DFT results

PET-OMATPES (a learned potential that was trained on r²SCAN), at its own relaxed structure and not DFT's predicts that delta-AuSn has a volume of the unit cell of 92.08 Å³ and a number of formula units Z of 2. GGA-PBEsol predicts that Cu3AsSe2S2 (#35) has a volume of the unit cell (16 atoms) of 310.0 Å³. r²SCAN+rVV10 predicts that Ag2GeTe2O (#36) has a volume of the unit cell of 610.0 Å³ and a number of atoms in the cell of 24. MACE-MPA-0 (machine-learned potential) predicts that NaLiTa2O6 (#146) has a volume of the unit cell (hexagonal axes) of 351.5 Å³ and a number of formula units Z of 3. PET-OMat-S (machine-learned potential) gives TlInTe2 (#119) a volume of the unit cell (Z = 2) of 292.0 Å³. PET-OMat-S (machine-learned potential) predicts that TiW2MoSi8 (#65) has a volume of the unit cell (Z = 2) of 329.5 Å³. GGA-PBEsol gives ZrScHg6 (#187) a volume of the unit cell of 165.2 Å³ and a number of atoms in the cell of 8. DFT-LDA predicts that HfB2O5 (#14) has a volume of the unit cell of 263.7 Å³ and a number of formula units Z of 4. GGA-PBEsol gives La3Ru2Ge3 (#12) a volume of the unit cell (16 atoms) of 360.0 Å³. HSE gives K4InBr5 (#87) a volume of the unit cell of 743.3 Å³ and a number of atoms in the cell of 20. HSE gives Cr4Ru (I4/m) a volume of the unit cell of 116.5 Å³ and a number of atoms in the cell of 10. GGA-PBEsol predicts that Sb3GaPAs3 (#25) has a volume of the unit cell of 187.6 Å³ and a number of formula units Z of 1. PET-OMAD-S+D3(BJ) (machine-learned potential) gives MgSc2Si2 (P4mm) a volume of the unit cell of 119.3 Å³ and a number of formula units Z of 1. r²SCAN predicts that MgGa3 (#139) has a volume of the unit cell (Z = 2) of 142.8 Å³ and a volume per atom of 17.85 Å³. GGA-PBE gives K2TlSbBr6 (#225) a volume of the unit cell (Z = 4) of 1711 Å³. r²SCAN gives Lu3Ru2Zn4 (#12) a volume of the unit cell of 322.8 Å³ and a number of atoms in the cell of 18.